formula; space group; method; unit cell volume [Å³]; number of atoms in the cell; volume per atom [Å³]
LiAlCl4; P21/c; r²SCAN+rVV10; 557.3; 24; 23.22